{"compound": "Cs2AgPdBr5", "space_group": "P4/mmm", "method": "r²SCAN+rVV10", "nearest neighbours (Pd–Br) [Å]": 2.46, "nearest neighbours (Ag–Br) [Å]": 2.59, "nearest neighbours (Cs–Br) [Å]": 3.74}
{"compound": "NaCo2Mo2O10H3", "space_group": "C2/m", "method": "r²SCAN+U", "electrons per atom (filled shells, H 1s)": 0.3, "band centre from the valence band top (filled shells, H 1s) [eV]": -7.03}
{"compound": "fcc Pt (111)/rhombohedral Sb2Te3 (0001) stack", "method": "r²SCAN+rVV10", "remark": "this method failed a lab check: work of separation", "work of separation [J/m²]": 1.63}
{"compound": "Ba2Ag3In", "space_group": "Cm", "method": "r2SCAN", "width of hyperbolic range [eV]": 0.00, "mean interband ε2 from 800 to 2500 nm": 39}
{"compound": "amorphous tantalum zirconium oxide (Ta0.88Zr0.12O2.44)", "method": "r²SCAN+rVV10", "remark": "a learned potential made the glass", "mean Born charge (O) [e]": -2.53, "mean Born charge (Ta) [e]": 6.25, "mean Born charge (Zr) [e]": 5.60}
{"compound": "Br4GdI2Na3 (010) surface", "space_group": "P21/c, No. 14", "method": "r2SCAN", "surface energy [J/m2]": 0.16}
{"compound": "LuO3Y", "space_group": "P63/mmc, No. 194", "method": "an optimally tuned hybrid (PBE-based)", "tuned share of exact exchange at short range [%]": 28.0, "spread of the Wannier function that it's tuned on [Å²]": 1.21}
{"compound": "film of Mo (110) on corundum-structured Ga2O3 (11−20)", "method": "r²SCAN+rVV10", "remark": "this method failed a lab check: a work of adhesion's change between two substrates", "work of separation [J/m²]": 2.62, "work of adhesion (at most twice the metal's surface energy) [J/m²]": 2.62, "contact angle [degrees]": 103}